Computed values

Zn2AgBO4 (I-42m, no. 121), (114) surface
functional: r2SCAN
surface energy: 1.04 J/m²

Al2Zn2La (I4/mmm, no. 139), (112) surface, Zn termination above LaAl2
functional: r2SCAN
surface energy: 1.18 J/m²

Ta6Mo5Pt (Immm), (011) surface
functional: r2SCAN
surface energy: 3.17 J/m²

Al4Ba (I4/mmm, no. 139), (112) surface
functional: r2SCAN
surface energy: 0.79 J/m²